First-principles data

- La$_8$Ac$_3$TlPo$_{12}$ [P$\bar{3}$m1, No. 164]: r²SCAN bulk elastic modulus 47 GPa
- TiNiAgAl [F-43m]: HSE12s lowest optical phonon frequency at Γ (imaginary shown as negative) 157.3 cm⁻¹
- Rb$_3$MgCd$_2$Br$_9$ [P$\bar{3}$m1, No. 164]: r2SCAN+rVV10 DOS effective mass m$_d$* of the conduction band 0.24 m₀, effective density of states for electrons at room temperature 2.9e+18 per cm³, E$_{CB2}$ − E$_{CB1}$ 2.76 eV, effective hole mass 1.7 m₀, valence-band density-of-states effective mass 6.3 m₀, N$_v$ at room temperature 4e+20 per cm³
- AgCuHgI$_4$ [P222, No. 16]: r2SCAN+rVV10 energy above the convex hull 11 meV atom⁻¹, crystal binding energy relative to isolated atoms 2.24 eV/atom, ρ$_{calc}$ 6.03 g/cc, energy of formation including the spin-orbit interaction -0.254 eV/atom
- AgReO$_4$ [Pmn2$_1$, No. 31]: r2SCAN+SOC hole-band spin splitting 0.00 meV, linear spin-splitting coefficient for holes 0.08 eV Å, conduction-electron spin splitting 0.00 meV, SOC-induced spin-splitting parameter α (conduction band) 0.08 eV Å
- Ca$_4$Mg$_4$Fe$_3$H$_{22}$ [P$\bar{4}$3m, No. 215], mobile electrons: HSE06+SOC S (300 K, doping 1e+18 cm⁻³) -540 μV K⁻¹, S (300 K, doping 1e+19 cm⁻³) -347 μV K⁻¹, S (300 K, doping 1e+20 cm⁻³) -186 μV K⁻¹, S (300 K, doping 1e+21 cm⁻³) -73 μV K⁻¹
- B$_4$CN$_2$ [Imma, No. 74]: PBEsol with the coupling to phonons Sommerfeld coefficient 1.57 mJ/(mol K²)
- Ac3US7 [Cmcm]: r2SCAN+rVV10 ΔH$_f$ -2.24 eV/atom
- glassy (SiO$_2$)$_{0.649}$(Al$_2$O$_3$)$_{0.216}$(Y$_2$O$_3$)$_{0.135}$: r2SCAN+rVV10 (remark: a learned potential made the glass) specific heat capacity in the harmonic approximation at 100 K 0.235 J g⁻¹ K⁻¹, specific heat capacity in the harmonic approximation at 150 K 0.369 J g⁻¹ K⁻¹, specific heat capacity in the harmonic approximation at 200 K 0.481 J g⁻¹ K⁻¹, specific heat capacity in the harmonic approximation at 250 K 0.573 J g⁻¹ K⁻¹, specific heat capacity in the harmonic approximation at room temperature 0.647 J g⁻¹ K⁻¹, specific heat capacity in the harmonic approximation at 400 K 0.755 J g⁻¹ K⁻¹
- Fr3TiF6 [Immm]: HSE06 max. abs. magnetic moment per Ti atom (within atomic spheres) 0.72 μ_B
- Sr6Au2Ga [Fmmm]: r2SCAN+rVV10 volume 35.8 Å³ per atom
- Hf$_4$SnPN$_2$ [P$\bar{6}$m2, No. 187]: r²SCAN bulk resistivity times mean free path along the axis where the product is largest 41.4 ×10⁻¹⁶ Ω m²
- TaGa$_3$ [Imm2, No. 44]: r²SCAN ħω_p 6.51 eV, RMS Fermi velocity 8.23 ×10⁵ m/s, bulk resistivity × electron mean free path 10.5 ×10⁻¹⁶ Ω m², ħω_p,min 5.84 eV, ω$_p$,max 6.88 eV, best-axis ρλ 8.71 ×10⁻¹⁶ Ω m²
- TiW$_3$ [Immm, No. 71]: r²SCAN ε″ (interband, 3 eV) 20, ε″ (interband, 5 eV) 21
- GaAl$_3$P$_2$Bi$_2$ [R3m, No. 160], biaxial ε$_∥$ = -1.5%, (0001) plane: MACE-MPA-0 (machine-learned potential) total energy per atom referenced to zero strain 3.360 meV atom⁻¹, avg. in-plane stress (+ = tension) -1.368 GPa
- ScCu$_2$In [P6$_3$/mmc, No. 194]: r²SCAN bulk resistivity times mean free path along the axis where the product is largest 25.4 ×10⁻¹⁶ Ω m²